First-principles data

* C6H9BrN4O (P-1): r2SCAN+rVV10 2p-projected electron count per C site in the occupied bands 2.8, DOS-weighted average of E − E_VBM over occupied C 2p states -5.40 eV, 1s-projected electron count per H site in the occupied bands 0.6, DOS-weighted average of E − E_VBM over occupied H 1s states -7.69 eV, 2p-projected electron count per O site in the occupied bands 5.0, DOS-weighted average of E − E_VBM over occupied O 2p states -4.85 eV
* Na2NHSO3 (Pccn): r²SCAN 2p-projected electron count per O site in the occupied bands 5.0, DOS-weighted average of E − E_VBM over occupied O 2p states -3.28 eV
* SrGa2Ge2O8 (#14): r²SCAN 4p-projected electron count per Ge site in the occupied bands 0.9, DOS-weighted average of E − E_VBM over occupied Ge 4p states -3.46 eV, 2p-projected electron count per O site in the occupied bands 5.0, DOS-weighted average of E − E_VBM over occupied O 2p states -1.89 eV
* Cu2InGa2 (#194): r²SCAN 4s-projected electron count per Ga site in the occupied bands 1.2, EF-referenced center of mass of the occupied Ga 4s partial DOS -6.11 eV, 4p-projected electron count per Ga site in the occupied bands 2.2, EF-referenced center of mass of the occupied Ga 4p partial DOS -3.45 eV
* Tl2CdP2O7 (#15): r²SCAN 3p-projected electron count per P site in the occupied bands 1.1, DOS-weighted average of E − E_VBM over occupied P 3p states -5.36 eV, 2p-projected electron count per O site in the occupied bands 5.0, DOS-weighted average of E − E_VBM over occupied O 2p states -2.89 eV
* Rb6PbF12 (R-3): r²SCAN 4p-projected electron count per Rb site in the occupied bands 6.0, EF-referenced center of mass of the occupied Rb 4p partial DOS -7.96 eV, 6s-projected electron count per Pb site in the occupied bands 0.8, EF-referenced center of mass of the occupied Pb 6s partial DOS -7.51 eV, 6p-projected electron count per Pb site in the occupied bands 0.7, EF-referenced center of mass of the occupied Pb 6p partial DOS -4.36 eV
* TaNbVW (#216): r²SCAN 5d-projected electron count per Ta site in the occupied bands 4.0, EF-referenced center of mass of the occupied Ta 5d partial DOS -2.11 eV, 4d-projected electron count per Nb site in the occupied bands 4.3, EF-referenced center of mass of the occupied Nb 4d partial DOS -2.16 eV, 3d-projected electron count per V site in the occupied bands 3.8, EF-referenced center of mass of the occupied V 3d partial DOS -1.57 eV
* Pd15Sn4Sb (#123): r²SCAN 5s-projected electron count per Sb site in the occupied bands 1.6, EF-referenced center of mass of the occupied Sb 5s partial DOS -10.13 eV, 5p-projected electron count per Sb site in the occupied bands 3.0, EF-referenced center of mass of the occupied Sb 5p partial DOS -5.15 eV